Simulation summary

formula  symmetry  method  result
In2PSb  I-42d  CAM-B3LYP  unit-cell volume (16 atoms) 476.4 Å³
AuPd7  Fm-3m, no. 225  r²SCAN+SOC  unit cell volume (32 atoms) 487.0 Å³; volume per atom 15.22 Å³